With linear response in r²SCAN, we obtain for L21 LuCu2In an electron-phonon coupling λ of 0.32.